| crystal | symmetry | functional | result |
|---|---|---|---|
| Li2Au2TiS4 | I-42m, tetragonal | r²SCAN+D3(BJ) | cell volume V (Z = 2) 356.7 Å³ |
| ordered Hg0.5Zn0.5Se0.5S0.5 | P3m1, trigonal | DFT (r2SCAN) | cell volume V (4 atoms) 97.23 Å³; volume per atom 24.31 Å³ |
| Tl2O | R-3m | rVV10 | cell volume V (hexagonal axes) 429.9 Å³; number of formula units Z 6 |
| Ag2PdO2 | Immm, orthorhombic | DFT (r2SCAN) | cell volume V (Z = 2) 136.4 Å³ |
| NbMnGa | P63/mmc, hexagonal | MACE-MPA-0 (machine-learned potential) | cell volume V 91.29 Å³; number of atoms in the cell 6; volume per atom 15.21 Å³ |
| Y4Ag4O9 | Cm, monoclinic | DFT (r2SCAN) | cell volume V 526.7 Å³; number of formula units Z 2; volume per atom 15.49 Å³ |
| Au8Sc7RhS16 | R-3m, rhombohedral | r²SCANh | cell volume V (hexagonal axes) 2126 Å³; number of atoms in the cell 96 |
| Pb2HfTiO6 | P4mm, tetragonal | MACE-MPA-0 (machine-learned potential) | cell volume V 139.6 Å³; number of formula units Z 1; volume per atom 13.96 Å³ |
| celestine (SrSO4) | Pnma, orthorhombic | revTPSS | cell volume V 311.8 Å³; number of atoms in the cell 24 |
| ThZnGa | P-6m2, hexagonal | DFT (r2SCAN) | cell volume V (3 atoms) 66.51 Å³; volume per atom 22.17 Å³ |
| B2 YZn | Pm-3m | PET-OMAD-S (machine-learned potential) | cell volume V (Z = 1) 43.66 Å³ |
| Ce2ZnZr5N10 | Cm | DFT (r2SCAN) | cell volume V (Z = 2) 464.8 Å³ |
| Nb3Sb | Pm-3n | PET-MAD-S 1.6 (machine-learned potential) | cell volume V (Z = 2) 148.1 Å³; volume per atom 18.51 Å³ |
| Ti6Sc2O | P-3m1 | DFT (r2SCAN) | cell volume V 153.3 Å³; number of atoms in the cell 9; volume per atom 17.04 Å³ |
| Li4HfTiO6 | C2 | DFT (r2SCAN) | cell volume V 227.5 Å³; number of formula units Z 2 |
| TiCr2 | Fd-3m, cubic | DFT (r2SCAN) | cell volume V 317.5 Å³; number of atoms in the cell 24; volume per atom 13.23 Å³ |
| CuAgAs2N4 | I-4, tetragonal | DFT (r2SCAN) | cell volume V 192.4 Å³; number of formula units Z 2 |
| ordered Si0.5Sn0.5 | C2/m, monoclinic | DFT (PBEsol) | cell volume V 426.8 Å³; number of atoms in the cell 16 |
| ZrCoZn | Cmcm, orthorhombic | DFT (PBEsol) | cell volume V 178.2 Å³; number of atoms in the cell 12; volume per atom 14.85 Å³ |
| Cs2Sr2AsBi | P4mm, tetragonal | DFT (PBEsol) | cell volume V (6 atoms) 263.8 Å³; volume per atom 43.96 Å³ |
| La4Ni3O10 | Cmce | HSE06+D3 | cell volume V (68 atoms) 803.8 Å³ |
| B2PAs | I-42d, tetragonal | GFN1-xTB (tight binding) | cell volume V (16 atoms) 200.1 Å³; volume per atom 12.51 Å³ |
| C2H6IAs | Pbca, orthorhombic | HSE06+D3 | cell volume V (80 atoms) 1172 Å³; volume per atom 14.65 Å³ |
| Au3Cu2 | R-3m, rhombohedral | SevenNet-l3i5 (machine-learned potential) | cell volume V (hexagonal axes) 238.2 Å³; number of atoms in the cell 15; volume per atom 15.88 Å³ |